Simulation summary

Calculations on La on Sr's site in Sr2BiV3O11 (P-1) (site 2i at 0.15 0.25 0.48) with r2SCAN with HSE06 band edges (remark: further charges may be stable) yield a zero-phonon line for hole capture in charge state 0 of 2.96 eV, a relaxation energy for hole capture in charge state 0 of 1.01 eV, a ⟨ħω⟩ (h⁺ capture, initial q = 0) of 72 meV, a lower limit of the Huang-Rhys parameter for hole capture at q = 0 of 14.0, a classical hole capture barrier from the configuration coordinate diagram (initial charge 0) of 0.93 eV and a free-to-bound emission peak (radiative hole capture, initial q = 0) of 1.94 eV.

Calculations on a hydrogen interstitial in Sr4Nb2O9 (No. 176) with r2SCAN with HSE06 band edges yield a zero-phonon line for hole capture in charge state -1 of 3.28 eV, a relaxation energy for hole capture in charge state -1 of 2.23 eV, a free-to-bound emission peak (radiative hole capture, initial q = -1) of 1.04 eV and an emission FWHM at 300 K for hole capture in charge state -1 of 0.83 eV.

Calculations on nitrogen on the oxygen site in Hf3SiO8 (No. 121) (atomic position 8i: 0.2, 0.2, 0.42) with r2SCAN with HSE06 band edges yield a zero-phonon energy for electron capture at a centre of charge 0 of 4.39 eV, a Franck-Condon shift dFC for capture of an electron by a center of charge 0 of 1.46 eV, a mean phonon energy ħω for electron capture at q = 0 of 58 meV, an emission peak energy for radiative electron capture in charge state 0 of 2.93 eV and an emission linewidth at 300 K for electron capture by the 0 charge state of 0.76 eV.

With r2SCAN with HSE06 band edges, we obtain for Ag on In's site in AgInW2O8 (P2/c) (remark: further charges may be stable) a zero-phonon energy for electron capture at a centre of charge -1 of 2.27 eV, a Franck-Condon shift dFC for capture of an electron by a center of charge -1 of 0.56 eV, a mean phonon energy ħω for electron capture at q = -1 of 65 meV, a lower bound on the Huang–Rhys factor S for electron capture in charge state -1 of 8.6, a classical NMP barrier (e⁻ capture, initial charge state -1) of 1.30 eV and an emission peak energy for radiative electron capture in charge state -1 of 1.71 eV.

Calculations on interstitial H in Si(CN2)2 (Pn-3m) with r2SCAN with HSE06 band edges (remark: The perfect crystal gains by a distortion that a defect or a carrier set off in another calculation, so it is probably unstable at 0 K, and these numbers are for the undistorted form) yield a zero-phonon energy for electron capture at a centre of charge 0 of 2.93 eV and a Franck-Condon shift dFC for capture of an electron by a center of charge 0 of 2.54 eV.

With r2SCAN with HSE06 band edges, we obtain for Sb on Te's site in Y6TeO12 (R-3) (remark: further charges may be stable) a zero-phonon energy for electron capture at a centre of charge 0 of 3.67 eV, a Franck-Condon shift dFC for capture of an electron by a center of charge 0 of 1.23 eV, a mean phonon energy ħω for electron capture at q = 0 of 52 meV, a lower bound on the Huang–Rhys factor S for electron capture in charge state 0 of 23.6, a classical NMP barrier (e⁻ capture, initial charge state 0) of 1.21 eV and an emission peak energy for radiative electron capture in charge state 0 of 2.44 eV.

With HSE06, we obtain for Zr on Mg's site in MgZn7Se8 (F-43m) (remark: further charges may be stable) a zero-phonon line for hole capture in charge state +1 of 1.39 eV, a relaxation energy for hole capture in charge state +1 of 0.31 eV, a ⟨ħω⟩ (h⁺ capture, initial q = +1) of 26 meV, a lower limit of the Huang-Rhys parameter for hole capture at q = +1 of 11.7, a classical hole capture barrier from the configuration coordinate diagram (initial charge +1) of 0.96 eV and a free-to-bound emission peak (radiative hole capture, initial q = +1) of 1.09 eV.

Calculations on iron on the zinc site in Bi6ZnO7(PO4)2 (No. 5) with r2SCAN with HSE06 band edges yield a zero-phonon line for hole capture in charge state 0 of 2.79 eV, a relaxation energy for hole capture in charge state 0 of 0.96 eV, a ⟨ħω⟩ (h⁺ capture, initial q = 0) of 60 meV, a classical hole capture barrier from the configuration coordinate diagram (initial charge 0) of 0.86 eV, a free-to-bound emission peak (radiative hole capture, initial q = 0) of 1.82 eV and an emission FWHM at 300 K for hole capture in charge state 0 of 0.62 eV.

Calculations on gadolinium on the cadmium site in Cd(CH4N2S)2(SCN)2·2H2O (No. 2) with r2SCAN+rVV10 with HSE06 band edges yield a zero-phonon energy for electron capture at a centre of charge 0 of 2.58 eV, a Franck-Condon shift dFC for capture of an electron by a center of charge 0 of 2.15 eV, a mean phonon energy ħω for electron capture at q = 0 of 44 meV and a classical NMP barrier (e⁻ capture, initial charge state 0) of 0.02 eV.

With r2SCAN+rVV10 with HSE06 band edges, we obtain for nickel on the copper site in emplectite (BiCuS2) a zero-phonon energy for electron capture at a centre of charge +1 of 0.67 eV, a Franck-Condon shift dFC for capture of an electron by a center of charge +1 of 0.13 eV, a mean phonon energy ħω for electron capture at q = +1 of 20 meV, a lower bound on the Huang–Rhys factor S for electron capture in charge state +1 of 6.6, a classical NMP barrier (e⁻ capture, initial charge state +1) of 0.54 eV and an emission peak energy for radiative electron capture in charge state +1 of 0.54 eV.

Calculations on oxygen on the sulfur site in BaS3 (No. 113) (at (0.18, 0.68, 0.48) on a 4e lattice site) with r2SCAN+rVV10 with HSE06 band edges (remark: further charges may be stable) yield a zero-phonon energy for electron capture at a centre of charge +1 of 1.91 eV, a Franck-Condon shift dFC for capture of an electron by a center of charge +1 of 0.52 eV, a mean phonon energy ħω for electron capture at q = +1 of 52 meV, a lower bound on the Huang–Rhys factor S for electron capture in charge state +1 of 9.9, a classical NMP barrier (e⁻ capture, initial charge state +1) of 0.93 eV and an emission peak energy for radiative electron capture in charge state +1 of 1.39 eV.

With r2SCAN with HSE06 band edges, we obtain for Bi vacancy in BiCoSe (P213) a zero-phonon energy for electron capture at a centre of charge +3 of 0.60 eV.

With r2SCAN with HSE06 band edges, we obtain for interstitial F in rutile MgF2 (P42/mnm) a zero-phonon energy for electron capture at a centre of charge 0 of 6.31 eV, a Franck-Condon shift dFC for capture of an electron by a center of charge 0 of 2.55 eV, an emission peak energy for radiative electron capture in charge state 0 of 3.76 eV and an emission linewidth at 300 K for electron capture by the 0 charge state of 1.04 eV.